Q: What does HSE06 give for WTlSe2Br (Pca21)?
A: The theoretical minimum direct band gap is 1.90 eV.

Task: estimate the HSE06 result for NaScC2N4 (Pbcn).
Answer: theoretical band gap Eg 4.4 eV

Q: What does PBE give for AlMo2Nb (P4/mmm)?
A: The density of states within about 0.2 eV of the Fermi energy is 0.843 states/eV per atom and the average Fermi velocity is 3.623 10⁵ m/s.

Q: What does HSE06 give for RbNi(SeH)Se (Cmce)?
A: The theoretical minimum direct band gap is 2.12 eV.

Task: estimate the r2SCAN+rVV10 result for NbBa2N3 (C2/c).
Answer: formation energy from the elements -1.3 eV/atom

Q: What does r2SCAN give for WCu6SiSe8 (F-43m)?
A: The ρ_calc is 5.97 g/cm^3, the formation energy with respect to competing phases is -18 meV atom⁻¹ and the cohesive energy is 3.89 eV/atom.

Task: estimate the r2SCAN result for CdPbOF2 (P3m1).
Answer: ρ_calc 7.77 g/cm^3, formation energy with respect to competing phases 125 meV atom⁻¹ and cohesive energy 3.61 eV/atom

Q: What does GLLB-SC give for BaCdF4 (P4/mmm)?
A: The conduction-band effective mass is 0.65 m_e.